DFT results

Crystal & Space group & Method & Result \\
\hline
HfAuAg2 & I4/mmm & HISS & unit cell volume (Z = 2) 144.3 Å³; volume per atom 18.04 Å³ \\
CsK₂YNb₂O₈ & P3̄m1 & r²SCAN+D3(BJ) & unit cell volume 253.7 Å³; number of atoms in the cell 14; volume per atom 18.12 Å³ \\
TiVO₄ & I4₁md & DFT (PBEsol) & unit cell volume 240.9 Å³; number of formula units Z 4; volume per atom 10.04 Å³ \\
Cu2TlAlSe4 & I-4 & HSEsol & unit cell volume (Z = 2) 367.1 Å³ \\
TiAuB & P-3m1 & DFT (PBE) & unit cell volume 79.38 Å³; number of atoms in the cell 6 \\
LaIrAl₆ & P4/mmm & r²SCAN-L & unit cell volume 153.8 Å³; number of formula units Z 1 \\
MgBeAl₂ & Cmcm & r2SCAN meta-GGA & unit cell volume 249.1 Å³; number of formula units Z 4; volume per atom 15.57 Å³ \\
YPtGe & P-62m & r2SCAN meta-GGA & unit cell volume 170.8 Å³; number of formula units Z 3; volume per atom 18.98 Å³ \\
YNiAs & P6₃/mmc & DFT-LDA & unit cell volume 102.9 Å³; number of formula units Z 2 \\
Cd₃PbTe₄ & P4̄3m & MACE-MPA-0 (machine-learned potential) & unit cell volume (Z = 1) 323.1 Å³ \\
zircon-type ScAsO₄ & I4₁/amd & PET-MAD-S 1.6 (machine-learned potential) & unit cell volume 277.7 Å³; number of atoms in the cell 24 \\
MgCd4Te5 & I-4m2 & r²SCAN+rVV10 & unit cell volume 687.8 Å³; number of atoms in the cell 20; volume per atom 34.39 Å³ \\